Simulation summary

Within HSE06 hybrid DFT, RbBe<sub>2</sub>RhF<sub>8</sub> (#166) is found to have a calculated least direct gap of 4.55 eV and a calculated band gap with spin-orbit coupling of 4.47 eV.